DFT results

PtMn (space group Pm-3m) was studied in AM05 (remark: not the ground state), where its unit cell volume equals 28.95 Å³ and its number of formula units Z equals 1. SrCaMgTe₃ (space group C2/c) was studied in GGA-PBEsol, where its unit cell volume equals 745.0 Å³ and its number of atoms in the cell equals 24.